{"compound": "triclinic NbP₂S₆", "space_group": "P1", "method": "r2SCAN+rVV10", "elastic constant (C11) [GPa]": 76.9, "elastic constant (C12) [GPa]": 24.3, "elastic constant (C13) [GPa]": 2.3, "elastic constant (C22) [GPa]": 78.8, "elastic constant (C23) [GPa]": 3.9, "elastic constant (C33) [GPa]": 30.0}
{"compound": "orthorhombic TaGaO₄", "space_group": "Pnc2", "method": "r2SCAN", "switching barrier upper bound [meV/atom]": 68.5, "polar well depth upper bound [meV/atom]": 68.5, "non-polar reference's energy above the crystal [meV/atom]": 68.5}
{"compound": "monoclinic Y₃LaSb₂Se₂", "space_group": "Pm", "method": "PET-OMat-S (machine-learned potential)", "shear modulus (Hill average) [GPa]": 33.35, "Young's modulus (Hill average) [GPa]": 85.26, "highest zone-centre vibration of the computed cell [cm⁻¹]": 179.0, "energy of mixing from La2SbSe and Y2SbSe in the R-3m structure [meV/atom]": 5.960, "Poisson's ratio (Hill average)": 0.278, "longitudinal speed of sound in a polycrystal [km/s]": 4.268}
{"compound": "tetragonal NbLaSe₄", "space_group": "I4₁/a", "method": "r2SCAN", "remark": "doubtful", "mean electronic relative permittivity": 9.091, "long-wavelength refractive index (mean over directions)": 3.015}
{"compound": "IrPtSn4", "space_group": "P4/mmm", "method": "MACE-MPA-0 (machine-learned potential)", "volume [Å³/atom]": 22.5}
{"compound": "rhombohedral VSiF₆(011̄2) surface", "space_group": "R3̄", "system": "F termination above 2 F, from the bulk band edges", "method": "HSE06", "surface electron affinity [eV]": 1.45}
{"compound": "α-Si₃N₄", "system": "K atom occupying a Si lattice site, Wyckoff position 6c at (0.08, 0.51, 0)", "method": "r2SCAN with HSE06 band edges", "remark": "further charges may be stable", "zero phonon line (hole capture at charge -2) [eV]": 3.13, "relaxation energy (hole capture at charge -2) [eV]": 1.97, "mean phonon energy (hole capture at charge -2) [meV]": 25, "lower bound on the Huang Rhys factor (hole capture at charge -2)": 77.6, "classical barrier to nonradiative capture (hole capture at charge -2) [eV]": 0.17, "emission peak if radiative (hole capture at charge -2) [eV]": 1.16}
{"compound": "tetragonal Al₃CuNi₄", "space_group": "P4/mmm", "method": "PBEsol", "energy of formation [eV/atom]": -0.53}
{"compound": "corundum-type Mg₄Nb₂O₉(0001) with a rhombohedral As(0001) overlayer", "method": "r2SCAN+rVV10", "remark": "this method failed a lab check: work of separation", "work of separation [J/m²]": 0.43}
{"compound": "tetragonal In₂AgTi₂Zr", "space_group": "I4/mmm", "method": "r2SCAN", "volume [Å³/atom]": 19.2}
{"compound": "tetragonal Al₂PtIrLa", "space_group": "P4/nmm", "method": "r2SCAN", "interband ε2 (3 eV)": 10, "interband ε2 (5 eV)": 7.1}
{"compound": "orthorhombic CdHg₃Te₄", "space_group": "Pmn2₁", "system": "T = 300 K", "method": "r2SCAN+rVV10", "lattice thermal conductivity (a) [W/(m K)]": 0.44, "lattice thermal conductivity (b) [W/(m K)]": 0.37, "lattice thermal conductivity (c) [W/(m K)]": 0.46}
{"compound": "monoclinic GaFe₂MnN", "space_group": "C2/m", "method": "r2SCAN", "largest spin moment within a sphere [μB]": 2.78}
{"compound": "tetragonal Rh₅Sc₂GeB₂", "space_group": "P4/mbm", "method": "r2SCAN", "states at the Fermi level [per eV per atom]": 0.19}
{"compound": "monoclinic YLaRbKTe₄", "space_group": "P2/m", "system": "(001) in-plane biaxial strain of +0.8%", "method": "PBEsol", "lowest optical phonon at the zone centre (negative if imaginary) [cm⁻¹]": 45.01}
{"compound": "tetragonal In₃AgP₂Te₂", "space_group": "P4̄m2", "method": "r2SCAN+rVV10", "theoretical least direct gap [eV]": 0.33, "theoretical band gap with spin-orbit coupling [eV]": 0.21}
{"compound": "MgV2Te2O10", "space_group": "P-1", "method": "r2SCAN", "nearest neighbours (V–O) [Å]": 1.64, "nearest neighbours (Te–O) [Å]": 1.90, "nearest neighbours (Mg–O) [Å]": 2.06}
{"compound": "rhombohedral RbTlB₂F₈", "space_group": "R3̄m", "method": "r2SCAN", "electron density of states mass [m_e]": 0.89, "effective density of conduction states at 300 K [per cm³]": 2.1e+19, "distance to the next conduction band [eV]": 1.92, "hole mass [m_e]": 5.4, "hole density of states mass [m_e]": 12, "effective density of valence states at 300 K [per cm³]": 1.1e+21}
{"compound": "tetragonal Mn₂TiZr", "space_group": "P4/mmm", "method": "r2SCAN", "states at the Fermi level [per eV per atom]": 1.13}
{"compound": "orthorhombic IrBi₂CaO₈", "space_group": "Cmmm", "method": "HSE06", "theoretical band gap [eV]": 0.00}
{"compound": "orthorhombic ZrCuScSe₄", "space_group": "Imma", "system": "Ti atom occupying a Sc lattice site, sublattice concentration 1/4", "method": "OFR2", "remark": "doubtful: it includes the strain energy of another functional's geometry", "substitution energy [eV]": 1.46}
{"compound": "amorphous Zr₃₃.₃₃O₆₆.₆₇", "system": "Eu atom occupying a Zr site, site-averaged", "method": "HSE06", "remark": "this method failed its lab check; a learned potential made the glass", "transition level above valence band (0/-1) [eV]": 1.02, "transition level below conduction band (0/-1) [eV]": 4.19, "transition level above valence band (-1/-2) [eV]": 4.13, "transition level below conduction band (-1/-2) [eV]": 1.08}
{"compound": "P63/mcm Ti5Si3(10-10) on Pnma Ca2Si(011)", "method": "r2SCAN+rVV10 with HSE06 band edges", "remark": "this method failed a lab check: a barrier's change between two metals on one substrate", "electron barrier [eV]": 0.24, "hole barrier [eV]": 0.44}
{"compound": "hexagonal RuCa₃N₃", "space_group": "P6₃/m", "method": "r2SCAN", "theoretical band gap [eV]": 0.00}